DFT results

According to r2SCAN, the La-Y-Rh-Pd compound LaYRhPd (Amm2, No. 38) has a unit cell volume of 184.2 Å³, a number of formula units Z of 2 and a volume per atom of 23.02 Å³.
According to r2SCAN, the mercury zinc telluride HgZn$_3$Te$_4$ (I$\bar{4}$2m, No. 121) has a cell volume of 481.8 Å³ and a number of formula units Z of 2.
At the r²SCAN+rVV10 level, Hg$_2$ScIn$_3$Sn$_2$S$_{12}$ (Imm2, No. 44) shows a cell volume (80 atoms) of 1883 Å³.
According to PBE, the Sc-V-Ni compound Sc$_3$V$_2$Ni$_{15}$ (R$\bar{3}$m, No. 166) has a conventional cell volume (hexagonal axes, 60 atoms) of 725.4 Å³ and a volume per atom of 12.09 Å³.